Formula & Symmetry & Theory & Result \\
\hline
SnMgO2 & P4/nmm, #129 & LDA & cell volume 111.4 Å³; number of formula units Z 2; volume per atom 13.93 Å³ \\
SrLa2Te3 & C2/m & r2SCAN+rVV10 & cell volume 831.6 Å³; number of atoms in the cell 24 \\
Hf3Ge2 & P4/mbm, #127 & revPBE+D3 & cell volume 182.8 Å³; number of atoms in the cell 10; volume per atom 18.28 Å³ \\
BiInAu3 & P3m1, #156 & OFR2 & cell volume 112.9 Å³; number of formula units Z 1; volume per atom 22.58 Å³ \\